First-principles data

Compound & Symmetry & Method & Result \\
\hline
VIrCoGe & P4mm & TM & cell volume 51.88 Å³; number of atoms in the cell 4 \\
Pb2Hf5ZrO14 & Pm & GGA-PBEsol & cell volume 315.4 Å³; number of formula units Z 1 \\
L12 CrCo$_{3}$ & Pm$\bar{3}$m & r2SCAN+rVV10 & cell volume 42.89 Å³; number of formula units Z 1 \\
Ca$_{2}$HgGe & Fm$\bar{3}$m & LDA & cell volume 374.9 Å³; number of atoms in the cell 16; volume per atom 23.43 Å³ \\